DFT results

monoclinic Ti3Nb2Si4 (P21/c, #14)
functional: r²SCAN
energy above hull: 6 meV/atom
cohesive energy: 5.88 eV/atom
states at Fermi level: 0.20 per eV per atom
unenhanced Sommerfeld coefficient: 4.32 mJ/(mol K²)
density: 5.40 g/cm³

orthorhombic Ta3MnIr4 (Cmmm, #65)
functional: PBEsol+DMFT
electronic heat capacity coefficient γ: 33.592 mJ/(mol K²)

tetragonal TbPt2Si2 (I4/mmm, #139)
functional: r²SCAN
vibrational entropy (50 K): 30.5 J/(mol K)
vibrational entropy (100 K): 74.0 J/(mol K)
vibrational entropy (200 K): 138.0 J/(mol K)
vibrational entropy (298 K): 182.0 J/(mol K)
vibrational entropy (600 K): 265.0 J/(mol K)
vibrational entropy (1000 K): 328.0 J/(mol K)

monoclinic CaLaMnMoO6 (Pc, #7)
functional: r2SCAN+U
vibrational entropy (50 K): 15 J/(mol K)
vibrational entropy (100 K): 57 J/(mol K)
vibrational entropy (200 K): 147 J/(mol K)
vibrational entropy (298 K): 221 J/(mol K)
vibrational entropy (600 K): 376 J/(mol K)
vibrational entropy (1000 K): 499 J/(mol K)

Hf3ZrRh2 (P4/mmm)
functional: r²SCAN
energy above hull: 29 meV/atom
cohesive energy: 6.55 eV/atom
states at Fermi level: 0.69 per eV per atom
unenhanced Sommerfeld coefficient: 9.78 mJ/(mol K²)
density: 12.18 g/cm³
formation energy with spin-orbit coupling: -0.616 eV/atom

cubic Ba2ZrGeO6 (Fm-3m, #225)
functional: PBEsol
mean linear thermal expansion coefficient at 300 K: 8.506 10⁻⁶/K
mean Grüneisen parameter at 300 K: 1.698
heat capacity at constant pressure at 300 K: 205.8 J/(mol K)
entropy at 298.15 K: 215.4 J/(mol K)

Rb3LiCd2F9 (P-3m1)
functional: r²SCAN
energy above hull: 9 meV/atom
cohesive energy: 3.55 eV/atom
states at Fermi level: 0.19 per eV per atom
unenhanced Sommerfeld coefficient: 6.8 mJ/(mol K²)
density: 4.70 g/cm³

CaIr2RhAl4 (R-3m), (10-10) surface, 4.9 Å film
functional: PBEsol+DMFT
electronic heat capacity coefficient γ: 9.128 mJ/(mol K²)